First-principles data

According to PBEsol with the coupling to phonons, ScZrBeAl3 (R-3m) has a linear specific heat coefficient of 15.40 mJ/(mol K²).
At the PBEsol with the coupling to phonons level, CaPb3 (Pm-3m) shows a linear specific heat coefficient of 4.25 mJ/(mol K²).
According to PBEsol with the coupling to phonons, Te4 Zr1 (P4/mcc) has a linear specific heat coefficient of 4.65 mJ/(mol K²).
At the PBEsol with the coupling to phonons level, C2 Ir1 Y1 (Amm2) shows a linear specific heat coefficient of 3.52 mJ/(mol K²).
At the PBEsol with the coupling to phonons level, La1 N2 (C2/c) shows a linear specific heat coefficient of 5.09 mJ/(mol K²).
According to PBEsol with the coupling to phonons, La3 Ni1 Pt4 (P-6) has a linear specific heat coefficient of 10.39 mJ/(mol K²).
At the PBEsol with the coupling to phonons level, In2 Mg1 (I4/mmm) shows a linear specific heat coefficient of 4.98 mJ/(mol K²).
According to PBEsol with the coupling to phonons, CaLaTl2 (Fm-3m) has a linear specific heat coefficient of 13.23 mJ/(mol K²).
According to PBEsol with the coupling to phonons, B1 Re1 W1 (Fmmm) has a linear specific heat coefficient of 7.56 mJ/(mol K²).
According to PBEsol with the coupling to phonons, Be1 Sc2 Zn3 (R-3m) has a linear specific heat coefficient of 18.06 mJ/(mol K²).
At the PBEsol with the coupling to phonons level, La1 Y1 (I4_1/amd) shows a linear specific heat coefficient of 24.32 mJ/(mol K²).
At the PBEsol with the coupling to phonons level, Nb1 Rh1 (P4/mmm) shows a linear specific heat coefficient of 6.79 mJ/(mol K²).